DFT results

compound; symmetry; functional; remark; result
VCuAgO4; I-4; r²SCAN; -; net magnetic moment 0.00 μB/formula unit
Si2TeS3; P2_1/c; r2SCAN+rVV10; -; net moment m per formula unit 0.00 μB
PtNiCoV; Pmmm; r²SCAN; -; net magnetic moment 0.09 μB per formula unit
Ta2FeAl3; R-3m; r²SCAN; -; magnetic moment 2.50 μB/formula unit
PbNi2Dy; Fm-3m; TM; another spin order may be lower; net moment m per formula unit 5.03 μB
NaTaWS4; Pmma; r²SCAN; -; total spin moment 0.00 μB/formula unit
Ni7Re; Fm-3m; MS-PBEl; -; total spin moment 3.53 μB/formula unit
Sc5AuCu4O10; P-1; HSE06; -; magnetic moment 0.00 μB per formula unit
Cu4PtRuMg2; I4/mmm; MS2; another spin order may be lower; magnetic moment per formula unit 1.05 μB
WScGe2; I4/mmm; r²SCAN; -; net moment per formula unit 0.00 μB
TiHf2O3; P-62m; r2SCAN+rVV10; -; net magnetic moment 0.00 μB per formula unit
CsK2Cr3Te6; C2/m; vdW-DF-cx; another spin order may be lower; net moment 9.0 μB/formula unit
InSbO4; P2_1/c; r²SCAN; -; magnetic moment 0.00 μB/formula unit
ZnFe5O8; F-43m; rSCAN; -; magnetic moment 14.00 μB/formula unit
ICl; P2_1/c; r2SCAN+D4; -; net moment per formula unit 0.00 μB
VLiF3; R-3; WC; -; net magnetic moment 0.00 μB per formula unit